formula, symmetry, system, functional, result, measured
CdGaSbSe(01-18) surface, R3m, "CdGaSb-terminated, with Se beneath and, on the other side, Se-terminated, with CdGaSb beneath", r2SCAN+rVV10, mean surface energy 0.56 J/m²; mean tensile surface stress averaged over directions 0.4 N/m, -
SrZrFe4Ge4, C2/m, -, PBEsol, density of states within about 0.2 eV of the Fermi level 0.650 states/eV per atom; spin polarisation near the Fermi level -4.58 %; largest spin moment on one atom 1.900 μB, -
BaSrMgF6, P-31c, -, r2SCAN, "electrons per atom (filled shells, Ba 5p) 5.9; band centre from the valence band top (filled shells, Ba 5p) -8.37 eV; electrons per atom (filled shells, F 2p) 5.8; band centre from the valence band top (filled shells, F 2p) -0.87 eV", -
MnVSe4, C2/m, -, r2SCAN+rVV10, plasma frequency 2.26 eV; rms Fermi velocity 3.64 ×10⁵ m/s; resistivity times mean free path 37.4 ×10⁻¹⁶ Ω m²; lowest plasma frequency 1.70 eV; highest plasma frequency 2.56 eV; resistivity times mean free path along best axis 29.4 ×10⁻¹⁶ Ω m², -
Cd8Te7Se, F-43m, "fluorine incorporated on the tellurium sublattice, 24g site at (0.5, 0.25, 0.25)", r2SCAN+rVV10 with HSE06 band edges, transition level above valence band (+1/-1) 1.11 eV; transition level below conduction band (+1/-1) 0.29 eV, -
rhombohedral Pd20Te7(10-11)/hexagonal aluminum nitride (10-10), -, -, r2SCAN+rVV10, shortest distance across 2.11 Å; interface dipole 0.48 eV, -
Li3MoO3F3, R3, -, HSE06+BSE, binding energy of the lowest direct exciton 3.336 eV; energy of the lowest bright exciton 3.946 eV, -
GaP, P63/mmc, -, RPA@r2SCAN, formation energy 0.00 eV/atom, GaP (F-43m): formation enthalpy -0.52 eV/atom (298 K)
AuPbTeF, P4/nmm, -, BEEF-vdW, mean electron effective mass 0.29 m_e, -
Co2N, Pn-3m, "double counting: fixed, bands: pbesol, kelvin: 600", PBEsol+DMFT at 600 K with a fixed double counting, "magnetic ions' share of the states at the poorer edge of the gap by DMFT, taken as 0 if there is no gap or a wide band sets it 0.00 %", -
Ag2CdGeS4, Pna21, hole carriers, HSE06 with spin–orbit coupling, Seebeck coefficient at 300 K (doping 1e+18 per cm³) 589 μV/K; Seebeck coefficient at 300 K (doping 1e+19 per cm³) 392 μV/K; Seebeck coefficient at 300 K (doping 1e+20 per cm³) 203 μV/K; Seebeck coefficient at 300 K (doping 1e+21 per cm³) 70 μV/K, -
CsVOBrCl3, P1, -, HSE06, theoretical smallest direct gap 2.318 eV, -